{"compound": "pyrochlore Lu2Ge2O7", "space_group": "Fd-3m, No. 227", "method": "r²SCAN+U", "magnetic moment [μB/atom]": 0.00}
{"compound": "CrB-type YGe", "space_group": "Cmcm", "method": "DFT-PBEsol", "atomic volume [Å3/atom]": 22.0}
{"compound": "Sc6PtAl2", "space_group": "P-62m", "method": "LAK", "remark": "doubtful: it includes the strain energy of another functional's geometry", "ΔHf [eV atom⁻¹]": -0.56}
{"compound": "BaPbLu4O8", "space_group": "Amm2, No. 38", "system": "+3% equibiaxial strain in (001), other strain components zero", "method": "DFT (r2SCAN)", "remark": "without LO-TO splitting", "maximum zone-center phonon frequency (no LO-TO splitting) [cm^-1]": 533}